{"formula": "MgZnO₂", "sg": "R-3m", "xc": "PET-OMAD-S+D3(BJ) (machine-learned potential)", "volume of the conventional unit cell (hexagonal axes, 24 atoms) [Å³]": 223.9}
{"formula": "lonsdaleite silicon", "xc": "DFT-LDA", "volume of the conventional unit cell [Å³]": 78.40, "number of atoms in the cell": 4, "volume per atom [Å³]": 19.60}
{"formula": "CuIn2Bi", "sg": "R3m", "xc": "SevenNet-0 (machine-learned potential)", "volume of the conventional unit cell (hexagonal axes) [Å³]": 302.4, "number of formula units Z": 3}
{"formula": "Ge2C3", "sg": "R3m", "xc": "HSEsol", "volume of the conventional unit cell (hexagonal axes) [Å³]": 316.1, "number of atoms in the cell": 30, "volume per atom [Å³]": 10.54}
{"formula": "neodymium hexaboride", "sg": "Pm-3m", "xc": "revTPSS", "volume of the conventional unit cell [Å³]": 69.58, "number of atoms in the cell": 7}
{"formula": "S", "sg": "P3221", "xc": "optB86b-vdW", "volume of the conventional unit cell [Å³]": 212.0, "number of atoms in the cell": 9}
{"formula": "In₂Ga₂AlAs₅", "sg": "Imm2", "xc": "DFT (PBEsol)", "volume of the conventional unit cell [Å³]": 497.0, "number of atoms in the cell": 20, "volume per atom [Å³]": 24.85}
{"formula": "Sr2CaCd", "sg": "P-4m2", "xc": "r2SCAN meta-GGA", "volume of the conventional unit cell [Å³]": 661.6, "number of atoms in the cell": 16}